AlGa2AsSb2 (I-4m2) by SevenNet-0 (machine-learned potential) -> unit cell volume (12 atoms) 269.7 Å³
β-SeO2 by r2SCAN+D3(BJ) -> unit cell volume (12 atoms) 169.9 Å³, volume per atom 14.16 Å³
B2 AlTi by r²SCAN -> unit-cell volume 31.91 Å³, number of atoms in the cell 2
Sr3GeO5 (P-43m) by MS1 -> unit cell volume 151.1 Å³, number of formula units Z 1
Co3Cu3Ni2 (Pmm2) by PBEsol -> cell volume 85.76 Å³, number of formula units Z 1
CoVSi (F-43m) by SevenNet-l3i5 (machine-learned potential) -> conventional cell volume (12 atoms) 161.7 Å³, volume per atom 13.47 Å³
Mg5Ag (Amm2) by r²SCAN -> cell volume V (12 atoms) 248.3 Å³
SiC (P-4m2) by PBEsol -> unit cell volume 83.72 Å³, number of atoms in the cell 8
WSe3 (Imma) by r²SCAN -> unit cell volume 370.5 Å³, number of formula units Z 4
Mo3WS8 (Pmm2) by rev-vdW-DF2 -> unit cell volume (12 atoms) 214.5 Å³
GaTaF6 (Fm-3m) by PBEsol -> unit-cell volume (Z = 4) 722.7 Å³, volume per atom 22.58 Å³
Tl2PbI4 (C2/m) by PBEsol -> unit cell volume 571.7 Å³, number of formula units Z 2, volume per atom 40.83 Å³
PdS2Cl2 (C2/m) by PET-OMAD-S+D3(BJ) (machine-learned potential) -> cell volume V 192.0 Å³, number of formula units Z 2, volume per atom 19.20 Å³
cubic AlSb by PBEsol, at 300 K with vibrations, on the crystal relaxed again in that -> cell volume 234.8 Å³, number of formula units Z 4
TiF4 (I4/mmm) by vdW-DF-cx -> volume of the unit cell 125.0 Å³, number of formula units Z 2
Cu3Pd4H3 (I4mm) by r2SCAN+rVV10 -> unit cell volume 202.0 Å³, number of atoms in the cell 20